DFT results

Formula  Space group  Case  expt.  Functional  Result
AgGaTe2 (101) on top of AlGaAs2 (100) [zincblende (110)]  -  -  -  r2SCAN+rVV10 with HSE06 band edges  valence offset (film less substrate) 0.20 eV; conduction offset (film less substrate) -0.49 eV
TlPrMo2O8  #126  at 300 K  -  r2SCAN  lattice thermal conductivity 1.1 W/(m K); isotopically pure lattice thermal conductivity 1.2 W/(m K); lattice thermal conductivity in 100 nm grains 1.1 W/(m K); lattice thermal diffusivity 0.57 mm²/s; isochoric heat capacity 2.00 MJ/(m³ K); heat capacity weighted anharmonic linewidth percent of frequency 4.3
HfZrNi  Fddd  -  -  r2SCAN  interband ε2 (0.5 eV) 101; interband ε2 (0.75 eV) 72; interband ε2 (1 eV) 57; interband ε2 (1.25 eV) 45; interband ε2 (1.5 eV) 36; interband ε2 (2 eV) 23
potassium hexachloromanganate(IV)  #225  -  density = 2.56 g/cm³ (K2PtCl6 type, powder, X-ray density)  r2SCAN+U  energy above hull 0.0 meV/atom; density 2.51 g/cm³
BaSc2OTe2  P4/mmm  -  -  r2SCAN  calculated band gap 0.0 eV
BaAg2SiF8  #10  -  -  HSE06  electronic permittivity 2.28; refractive index 1.51; birefringence 0.025; reflectance below the gap 0.041; electronic polarisability 12.7 Å³ per formula unit
Zr3ZnAl3Ge2  #189  -  -  r2SCAN  states at the Fermi level per eV per atom of its element (Zr 4d) 1.30; states at the Fermi level per eV per atom of its element (Zn 3d) 0.020; states at the Fermi level per eV per atom of its element (Al 3p) 0.17; states at the Fermi level per eV per atom of its element (Ge 4s) 0.005; states at the Fermi level per eV per atom of its element (Ge 4p) 0.080
NaAgGa2Te4  #121  -  -  HSE06  calculated least direct gap 0.95 eV